## CoNiPt₂ [Cmmm, no. 65]
DFT (PBE) results
volume of the unit cell (8 atoms): 108.0 Å³

## CoGeRh₂ [I4/mmm, no. 139]
DFT (PBEsol) results
cell volume V: 102.7 Å³
number of atoms in the cell: 8
volume per atom: 12.83 Å³

## BaO₆SrTi₂ [P4/mmm, no. 123]
PET-OMat-S (machine-learned potential) results
unit cell volume: 126.9 Å³
number of formula units Z: 1

## AuCsF₆Zr [C2, no. 5]
PET-MAD-S 1.6 (machine-learned potential) results
unit cell volume (18 atoms): 393.4 Å³
volume per atom: 21.85 Å³

## C₂SiTaTi₂ [P3m1, no. 156]
PET-OMat-S (machine-learned potential) results
volume of the conventional unit cell (Z = 2): 148.9 Å³

## Au₉Ca₂Pd₃ [C222, no. 21]
r2SCAN meta-GGA results
cell volume: 525.6 Å³
number of formula units Z: 2

## AsCo₂Ge [P2₁/c, no. 14]
r2SCAN meta-GGA results
volume of the conventional unit cell: 206.7 Å³
number of atoms in the cell: 16
volume per atom: 12.92 Å³

## AgCu₆Pt [P4/mmm, no. 123]
BEEF-vdW results
conventional cell volume (8 atoms): 108.6 Å³

## Ag₂GaGeO₆Y [C2, no. 5]
DFT (PBEsol) results
volume of the conventional unit cell: 309.0 Å³
number of atoms in the cell: 22
volume per atom: 14.05 Å³

## Fe₂RuTa₃ [P4/mmm, no. 123]
r2SCAN meta-GGA results
volume of the unit cell (6 atoms): 89.16 Å³

## Zr3SiO8 [I-42m]
MACE-MPA-0 (machine-learned potential) results
unit cell volume (Z = 2): 268.5 Å³

## Pb₅Te₆Zn [C2/m, no. 12]
MACE-MPA-0 (machine-learned potential) results
volume of the unit cell: 802.2 Å³
number of formula units Z: 2

## layered LiCoO2 [R-3m]
AM05 results
unit cell volume (hexagonal axes): 95.25 Å³
number of atoms in the cell: 12
volume per atom: 7.937 Å³

## HfSbTi₂ [P4/mmm, no. 123]
r2SCAN meta-GGA results
unit cell volume (Z = 1): 76.70 Å³

## Fe₅MgO₉ [P1̄, no. 2]
HSE06 hybrid DFT results
unit-cell volume: 300.9 Å³
number of formula units Z: 2
volume per atom: 10.03 Å³

## YNi2Cd [P63/mmc]
PET-OMat-S (machine-learned potential) results
unit cell volume: 141.1 Å³
number of formula units Z: 2

## MgCdHgTe3 [P3m1]
DFT (PBEsol) results
unit-cell volume (Z = 1): 204.9 Å³
volume per atom: 34.14 Å³

## GeSn [I4̄m2, no. 119]
DFT (PBEsol) results
unit cell volume (12 atoms): 343.4 Å³

## rutile MgF2 [P42/mnm]
TM results
unit cell volume (6 atoms): 64.52 Å³

## BaBe₃O₄ [P6̄2c, no. 190]
r²SCAN+rVV10 results
unit cell volume (Z = 2): 171.5 Å³
volume per atom: 10.72 Å³

## Cd₂MgO₅Zn₂ [Cm, no. 8]
SevenNet-0 (machine-learned potential) results
cell volume V: 281.1 Å³
number of formula units Z: 2

## Au₃Cr₃Pt₂ [Cmmm, no. 65]
DFT (PBEsol) results
remark: not the ground state; doubtful: it relaxed to a cell whose proportions differ from the given one's by over 8%
unit cell volume (16 atoms): 246.5 Å³
volume per atom: 15.40 Å³

## LuMnPdRh [F4̄3m, no. 216]
r2SCAN meta-GGA results
unit cell volume: 269.4 Å³
number of formula units Z: 4

## Cu₄PbSe₆Sn [Cm, no. 8]
vdW-DF2 results
volume of the unit cell: 655.5 Å³
number of atoms in the cell: 24